ε-Ti2N (P42/mnm), at 300 K
functional: r2SCAN meta-GGA
remark: metallic, and in good metals electrons carry most of the heat; the lattice part leaves out scattering by electrons, so may be too high
electronic contribution to the thermal conductivity at 300 K (Wiedemann–Franz law): 32 W/m·K
κ_L: 52 W/m·K
lattice thermal conductivity without isotope scattering: 62 W/m·K
κ_L at 100 nm grain size: 28 W/m·K
lattice contribution to the thermal diffusivity: 20 mm²/s
volumetric heat capacity at constant volume: 2.60 MJ/(m³ K)
anharmonic phonon linewidth as a percentage of phonon frequency (weighted by heat capacity): 0.27

Ba5Bi2AsO (No. 36)
functional: r2SCAN+rVV10
V_zz at the As nucleus: -2.42 ×10²¹ V/m²
η of the EFG at As: 0.75
magnitude of C_Q(As): 18.2 MHz
highest-frequency As NQR line: 9.91 MHz
V_zz at the O nucleus: -1.27 ×10²¹ V/m²
η of the EFG at O: 0.14

YIn2Se4 (No. 166)
functional: r2SCAN+rVV10
layer exfoliation energy: 18.7 meV Å⁻²
exfoliation energy excluding the vdW contribution: 5.1 meV Å⁻²

La3MnFe8 (No. 160)
functional: r2SCAN meta-GGA
maximum ρλ over the transport axes: 43.3 ×10⁻¹⁶ Ω m²
current spin polarisation P: 20 %